SCAN run on TiTeH2 [Cm] finished: density of states within about 0.4 eV of the Fermi level = 0.259 states/eV per atom
r2SCAN+rVV10 run on C8H7ClO2Ru [P21/c] finished: mean Bader charge (Ru) = 0.93 e, mean Bader charge (H) = 0.10 e, mean Bader charge (C) = 0.17 e, mean Bader charge (O) = -1.20 e, mean Bader charge (Cl) = -0.59 e
r2SCAN run on HoPd5As [P4/mmm] finished: formation energy = -0.8 eV/atom
a dielectric-dependent hybrid+SOC run on AgTaO3/LaGaO3 on AgTaO3(001) finished: hole barrier from the first layer into the second = 0.632 eV, calculated first layer's gap = 3.324 eV, calculated second layer's gap = 5.692 eV
r2SCAN run on Yb3P6O6N8 [P-3] finished: mean phonon frequency (Yb) = 65 cm-1, mean phonon frequency (P) = 601 cm-1, mean phonon frequency (O) = 486 cm-1, mean phonon frequency (N) = 675 cm-1
r2SCAN run on Sm2BiO2(101) surface [I4/mmm], terminated by half a plane of Bi, with O beneath finished: surface energy = 0.8 J/m2
r2SCAN with HSE06 band edges run on crystalline WZr on amorphous HfO2 with 4.5 O/nm² between them (remark: a learned potential made the glass; doubtful) finished: hole barrier = 4.263 eV
r2SCAN+rVV10 with HSE06 band edges run on tetragonal MgGeP2(110) on top of cubic SiGe(110) (remark: not checked against measurements) finished: valence offset (film less substrate) = -1.18 eV, conduction offset (film less substrate) = -0.10 eV
r2SCAN run on Ge31Si [P-4m2] finished: formation energy = 0.0 eV/atom
r2SCAN run on SmIrGe2 [Immm] finished: electrons per atom (filled shells, Ge 4p) = 2.7, band centre from the Fermi level (filled shells, Ge 4p) = -3.30 eV
r2SCAN run on ordered InBr0.6I0.4 [C2/m] finished: density = 4.578 g/cm³, mean distance to the nearest neighbour = 3.220 Å, lattice constant a = 16.81 Å, lattice constant b = 4.769 Å, lattice constant c = 11.99 Å, β of the conventional cell = 126.3 °
r2SCAN run on Sr2CaZn6 [P6/mmm] finished: states at the Fermi level per eV per atom of its element (Sr 4d) = 1.00, states at the Fermi level per eV per atom of its element (Ca 3d) = 0.69, states at the Fermi level per eV per atom of its element (Zn 3d) = 0.006